DFT results

Ge2Ni (space group C2/m), +1.5% uniaxial deformation along [100] | DFT-PBEsol | density of states within about 0.2 eV of the Fermi level 0.350 states/eV per atom | energy relative to the unstrained cell 1.440 meV/atom | uniaxial stress, positive in tension 2.093 GPa
Al2Cu4NiTi (space group Pmmm) | r²SCAN+rVV10 | density of states within about 0.2 eV of the Fermi level 0.554 states/eV per atom
Hg2PbSe4Sn (space group R3m) | DFT-r2SCAN | density of states within about 0.2 eV of the Fermi level 0.197 states/eV per atom
CrRh3(311) surface (space group Pm-3m), 5.6 Å thick layer | DFT-PBEsol | density of states within about 0.2 eV of the Fermi level 1.367 states/eV per atom | spin polarisation near the Fermi level 31.41 % | largest spin moment on one atom 2.703 μB